r2SCAN+rVV10 run on La2ZnO4 (P212121), no spin finished: volume = 15.3 Å³ per atom
r2SCAN+rVV10 run on RbTl2U3Se8 (Cm, monoclinic) finished: volume = 34.0 Å³ per atom